Calculated properties

With r2SCAN+rVV10, we obtain for Cu₂ScTe₃ (space group C2/m, no. 12) a single-crystal elastic constant C44 of 21.5 GPa, a single-crystal elastic constant C55 of 19.9 GPa, a single-crystal elastic constant C66 of 21.5 GPa, a single-crystal elastic constant C15 of 10.6 GPa, a single-crystal elastic constant C25 of 3.7 GPa and a single-crystal elastic constant C35 of 3.7 GPa.